Computed values

HISS gives Sc4Cu2ZnAl in #166 a unit cell volume (hexagonal axes) of 441.2 Å³, a number of atoms in the cell of 24 and a volume per atom of 18.38 Å³. r2SCAN gives Sc2TiO5 in #12 a unit-cell volume (32 atoms) of 360.6 Å³ and a volume per atom of 11.27 Å³. r2SCAN gives Ta2TcMn in Fm-3m a volume of the conventional unit cell (16 atoms) of 241.4 Å³ and a volume per atom of 15.09 Å³. r2SCAN predicts that Ta4NbIr5 in P4/mmm has a unit cell volume of 158.3 Å³, a number of formula units Z of 1 and a volume per atom of 15.83 Å³. LDA predicts that LaScO3 (lanthanum scandium oxide) in #167 has a unit cell volume (hexagonal axes) of 382.1 Å³, a number of atoms in the cell of 30 and a volume per atom of 12.74 Å³. r²SCAN+rVV10 predicts that K2NdHoTe4 in #10 has a conventional cell volume of 285.6 Å³ and a number of atoms in the cell of 8. r2SCAN predicts that PbFCl-type BaFI has a cell volume V (Z = 2) of 175.4 Å³. r2SCAN gives ZnGaN2 in #33 a unit cell volume (Z = 4) of 185.3 Å³. optB88-vdW gives Ca6HfS8 in #225 a conventional cell volume of 1429 Å³ and a number of formula units Z of 4. PBE+D3(BJ) predicts that In9Ga3Se6TeS5 in #157 has a unit cell volume (Z = 1) of 663.4 Å³. PBEsol predicts that GaAl2N3 in #8 has a volume of the unit cell of 258.3 Å³ and a number of atoms in the cell of 24. r2SCAN gives Rb2Te (dirubidium telluride) in #129 a unit-cell volume (6 atoms) of 286.3 Å³. HISS gives B6Si in #166 a cell volume (hexagonal axes) of 385.9 Å³ and a number of formula units Z of 6. PBE gives AgAl7 in #187 a volume of the conventional unit cell (8 atoms) of 133.6 Å³. MACE-MPA-0 (machine-learned potential) gives GeSiO3 in #38 a unit cell volume (10 atoms) of 126.4 Å³. rVV10 predicts that LiAsCO in #63 has a cell volume of 291.8 Å³ and a number of atoms in the cell of 16.